Simulation summary

Compound & Symmetry & experimental value & Theory & Remark & Formation energy per atom [eV/atom] \\
\hline
monoclinic neodymium tantalum oxide (NdTa$_{3}$O$_{9}$) & P2$_{1}$/m, monoclinic & - & r2SCAN+rVV10 & - & -3.34 \\
monoclinic calcium palladium phosphide (Ca$_{3}$Pd$_{2}$P$_{4}$) & C2/m, monoclinic & - & r2SCAN & - & -1.09 \\
trigonal zirconium chromium indium carbide (Zr$_{3}$CrIn$_{2}$C$_{2}$) & P3m1, trigonal & - & r2SCAN+rVV10 & - & -0.63 \\
PbCoOsO6 & P312 & - & r2SCAN+U & - & -1.22 \\
monoclinic potassium lithium uranium sulfide (K$_{2}$LiU$_{2}$S$_{6}$) & C2/m, monoclinic & - & r2SCAN+rVV10 & - & -1.67 \\
monoclinic H$_{2}$Rb$_{2}$Te & C2/c, monoclinic & - & r2SCAN+rVV10 & - & -0.74 \\
cubic Nb-Rh compound Nb$_{3}$Rh & Fm-3m, cubic & - & BEEF-vdW & doubtful: it includes the strain energy of another functional's geometry & -0.21 \\
tetragonal rubidium aluminum fluoride (Rb$_{2}$AlF$_{5}$) & P4/mmm, tetragonal & - & r2SCAN & - & -3.52 \\
orthorhombic O$_{4}$SiZn$_{2}$ & Pbca, orthorhombic & O4SiZn2 (R-3): formation enthalpy -1636.7 kJ/mol (298 K) & r2SCANh & - & -2.25 \\
SrGa2As2O7 & R32 & - & r2SCAN & - & -2.01 \\
orthorhombic Mg-Hf-Ta compound MgHfTa & Cmme, orthorhombic & - & r2SCAN & - & 0.08 \\
tetragonal SFMO & I4/m, No. 87 & - & WC & doubtful: it includes the strain energy of another functional's geometry & -2.54 \\
A15 V3Sn & Pm-3n & formation enthalpy -66.9 kJ/mol (cubic, 298 K) & LDA & - & -0.10 \\
monoclinic BS$_{2}$ & P2$_{1}$/c, monoclinic & - & r2SCAN+rVV10 & - & -0.45 \\
rhombohedral ytterbium scandium tantalum oxide (Yb$_{2}$ScTaO$_{6}$) & R3, rhombohedral & - & r2SCAN & - & -3.45 \\
monoclinic ordered Cd$_{0.25}$Zn$_{0.75}$WSe$_{4}$ & P2, monoclinic & - & AM05 & doubtful: it includes the strain energy of another functional's geometry & -0.17 \\
tetragonal zirconium platinum silicide (ZrPt$_{7}$Si$_{2}$) & I4/mmm, tetragonal & - & optB88-vdW & doubtful: it includes the strain energy of another functional's geometry & -0.79 \\
orthorhombic rubidium sodium platinum sulfide (RbNaPtS$_{2}$) & Cmc2$_{1}$, orthorhombic & - & r2SCAN & - & -1.03 \\
trigonal O$_{6}$TeY$_{2}$ & P321, trigonal & - & r2SCAN & - & -2.78 \\
B$_{7}$FMg$_{3}$O$_{13}$ boracite & - & - & r2SCAN & - & -2.80 \\
monoclinic CCa$_{2}$Cl$_{2}$N$_{2}$ & C2/m, monoclinic & - & PBEsol & - & -1.62 \\
TiRu3Al5 & Imm2 & - & LDA & doubtful: it includes the strain energy of another functional's geometry & -0.30 \\
Ag2CuMg & Pmm2 & - & HSE06 & - & -0.06 \\
rhombohedral Co-Pd-Sn compound Co$_{2}$PdSn$_{4}$ & R-3m, rhombohedral & - & r2SCAN & - & -0.05 \\
tetragonal molybdenum chromium silicide (MoCr$_{5}$Si$_{2}$) & P-4m2, tetragonal & - & r2SCAN & - & -0.16 \\
tetragonal La$_{9}$O$_{5}$Sb$_{5}$ & P4/n, tetragonal & - & r2SCAN+rVV10 & - & -2.49 \\
cubic yttrium ruthenium zinc nitride (Y$_{3}$Ru$_{2}$ZnN) & Fd-3m, cubic & - & r2SCAN & - & -0.72 \\
rhombohedral PSe$_{2}$V$_{2}$ & R-3m, rhombohedral & - & RPA@r2SCAN & doubtful: it includes the strain energy of another functional's geometry & -0.68 \\
NaTl3Np2Te6 & C2/m & - & r2SCAN+rVV10 & - & -0.85 \\
orthorhombic BaBr$_{4}$H$_{2}$ & Fdd2, orthorhombic & - & r2SCAN+rVV10 & - & -1.19 \\
Tl2InBr5 & I4mm & - & r2SCAN+rVV10 & - & -0.92 \\
trigonal Ti-Ag-Al compound TiAgAl$_{3}$ & P3m1, trigonal & - & PET-MAD-S 1.6 (machine-learned potential) & - & -0.05 \\